Formula  Symmetry  Functional  Unit cell volume [Å³]  Number of formula units Z
Cs2TiBrICl4  I4mm  PET-MAD-S 1.6+D3(BJ) (machine-learned potential)  578.5  2
sodium cobalt selenide (NaCoSe₂)  P-3m1, trigonal  r²SCAN  75.12  1